First-principles data

Calculations on (PCl4)(TeCl5) [P4/n] with r²SCAN+D4 yield a volume of the conventional unit cell of 640.9 Å³ and a number of formula units Z of 2. With r²SCAN+rVV10, we obtain for tetragonal Hg2 Se4 Si1 [I-4] a cell volume V of 361.5 Å³ and a number of atoms in the cell of 14. With GGA-PBEsol, we obtain for cubic titanium trialuminide a conventional cell volume (4 atoms) of 61.55 Å³. Calculations on hexagonal Ge1 K1 P1 [P6_3mc] with r²SCAN+rVV10 yield a unit-cell volume (Z = 2) of 148.6 Å³ and a volume per atom of 24.76 Å³. Calculations on hexagonal Al1 N1 Ta1 Ti1 [P-6m2] with r²SCAN yield a unit-cell volume of 107.4 Å³, a number of formula units Z of 2 and a volume per atom of 13.43 Å³. Calculations on rhombohedral Co3 Mo1 [R-3m] with GGA-PBEsol yield a volume of the unit cell (hexagonal axes, 36 atoms) of 398.3 Å³. Calculations on monoclinic As2 Au1 Cs4 Li1 [C2/m] with GGA-PBEsol yield a unit-cell volume of 557.4 Å³ and a number of atoms in the cell of 16. With GGA-PBEsol, we obtain for La2PtGe2 [P42mc] a cell volume V (Z = 8) of 956.0 Å³. Calculations on Cd2Zn3Se5 [I-4m2] with Stillinger-Weber (force field) yield a cell volume V of 492.8 Å³, a number of atoms in the cell of 20 and a volume per atom of 24.64 Å³. With GGA-PBE, we obtain for cubic B1 Mo3 Ni3 [Fd-3m] a unit cell volume of 1385 Å³ and a number of formula units Z of 16. Calculations on cubic perovskite lead titanium oxide with r²SCAN+rVV10 yield a unit-cell volume (5 atoms) of 60.42 Å³. Calculations on monoclinic Pt2 Sr5 Zn5 [C2/m] with r²SCAN yield a volume of the unit cell (24 atoms) of 655.0 Å³. Calculations on triclinic Al1 Ba3 N3 [P-1] with r²SCAN yield a unit cell volume (14 atoms) of 282.5 Å³. With GGA-PBE, we obtain for tetragonal Pd1 Se1 Ta8 [P4/nmm] a cell volume V (20 atoms) of 371.4 Å³. With GGA-PBEsol, we obtain for monoclinic Al6 Nb1 Ta1 [C2/m] a cell volume of 250.3 Å³ and a number of atoms in the cell of 16. Calculations on trigonal Ir1 Ni7 Pt4 [P-3m1] with r²SCAN yield a volume of the unit cell of 154.2 Å³ and a number of atoms in the cell of 12. With rev-vdW-DF2, we obtain for NbW3S3Se5 [P3m1] a cell volume (12 atoms) of 238.0 Å³. Calculations on tetragonal In2 Pt1 Sc3 [P4/mmm] with BLYP yield a unit cell volume of 133.2 Å³ and a number of atoms in the cell of 6. Calculations on AgCd [Pm-3m] with r²SCAN yield a volume of the conventional unit cell of 37.42 Å³ and a number of formula units Z of 1. Calculations on MgHfO3 [R3c] with MACE-MPA-0 (machine-learned potential) yield a conventional cell volume (hexagonal axes) of 349.6 Å³ and a number of atoms in the cell of 30. With r²SCAN, we obtain for tetragonal Mn13 Si3 [P4mm] a unit cell volume of 200.6 Å³, a number of formula units Z of 1 and a volume per atom of 12.54 Å³. Calculations on tetragonal Ba1 O6 Sc1 Sr1 Ta1 [I-4] with r²SCAN yield a cell volume V of 271.4 Å³, a number of atoms in the cell of 20 and a volume per atom of 13.57 Å³. Calculations on BaMg2AgZn [I4mm] with r²SCAN yield a cell volume (Z = 2) of 263.1 Å³. With r²SCAN+U, we obtain for orthorhombic Mn3 Na1 O6 [Cmcm] a unit-cell volume of 497.2 Å³ and a number of formula units Z of 4. Calculations on hexagonal niobium(III) nitride [P6_3mc] with r²SCAN yield a volume of the unit cell of 52.48 Å³ and a number of formula units Z of 2. With HSE06, we obtain for orthorhombic Ga4 Hf1 Pt2 Zr1 [Amm2] a unit cell volume of 267.4 Å³ and a number of formula units Z of 2. Calculations on tetragonal Al4 Mg8 Sr1 [I4/mmm] with r²SCAN yield a volume of the unit cell (26 atoms) of 570.2 Å³. Calculations on hexagonal Ag1 F4 La1 [P-6] with HSEsol yield a unit-cell volume (Z = 3) of 256.9 Å³. With r²SCAN, we obtain for CsLu2F7 [Cmmm] a unit-cell volume of 337.2 Å³, a number of formula units Z of 2 and a volume per atom of 16.86 Å³. With MACE-MPA-0 (machine-learned potential), we obtain for tetragonal Ge2 O6 Ti1 Zr1 [I4mm] a unit cell volume of 283.5 Å³ and a number of formula units Z of 2. With LDA, we obtain for Cu2NbN2Br [P-6m2] a cell volume V of 75.02 Å³, a number of atoms in the cell of 6 and a volume per atom of 12.50 Å³. With r²SCAN, we obtain for rhombohedral Sc3 Y4 [R-3] a conventional cell volume (hexagonal axes) of 1242 Å³ and a number of atoms in the cell of 42.